Calculated properties

Q: What does PBEsol give for TiVWCo9 in R3m?
A: The volume of the conventional unit cell (hexagonal axes, Z = 3) is 390.0 Å³.

Q: What does r2SCAN give for Cu2ZnO4 in I41/amd?
A: The volume of the conventional unit cell is 305.8 Å³ and the number of atoms in the cell is 28.

Task: estimate the PBEsol result for CsRb3Fe2O4 in Amm2.
Answer: volume of the conventional unit cell 461.6 Å³ and number of formula units Z 2

Task: estimate the r2SCAN result for HfAl8C7 in R-3m.
Answer: volume of the conventional unit cell (hexagonal axes, 48 atoms) 555.8 Å³

Q: What does r²SCAN+rVV10 give for Ba2AgSb in Fm-3m?
A: The volume of the conventional unit cell is 563.4 Å³, the number of atoms in the cell is 16 and the volume per atom is 35.21 Å³.

Task: estimate the PBEsol result for Co3PdPt2 in P3m1.
Answer: volume of the conventional unit cell (Z = 1) 77.80 Å³

Q: What does PET-MAD-S 1.6 (machine-learned potential) give for SrH2 (strontium dihydride) in Fm-3m?
A: The volume of the conventional unit cell (12 atoms) is 197.9 Å³ and the volume per atom is 16.50 Å³.

Task: estimate the r²SCAN+rVV10 result for CsLaZnTe3 in Cmcm.
Answer: volume of the conventional unit cell (24 atoms) 916.6 Å³ and volume per atom 38.19 Å³

Task: estimate the r²SCAN+rVV10 result for Rb2Hg3S4 in Ibam.
Answer: volume of the conventional unit cell (36 atoms) 981.0 Å³

Q: What does PBEsol give for bcc elemental iron?
A: The volume of the conventional unit cell (2 atoms) is 21.67 Å³ and the volume per atom is 10.84 Å³.

Q: What does r2SCAN give for MnRh2Sn in I4/mmm?
A: The volume of the conventional unit cell (8 atoms) is 122.1 Å³.

Q: What does PET-MAD-S 1.6 (machine-learned potential) give for Al4GaN5 in R-3m?
A: The volume of the conventional unit cell (hexagonal axes) is 254.0 Å³ and the number of formula units Z is 3.

Q: What does PBEsol give for Si3Ge4 in C2/m?
A: The volume of the conventional unit cell (28 atoms) is 606.3 Å³ and the volume per atom is 21.65 Å³.

Q: What does WC give for Ag2SrSnCl6 in R3?
A: The volume of the conventional unit cell (hexagonal axes) is 807.3 Å³, the number of formula units Z is 3 and the volume per atom is 26.91 Å³.

Task: estimate the PBEsol result for TiZr4In in P2/m.
Answer: volume of the conventional unit cell 125.9 Å³ and number of atoms in the cell 6

Task: estimate the r2SCAN result for ZrNbGe4 in F222.
Answer: volume of the conventional unit cell (24 atoms) 410.4 Å³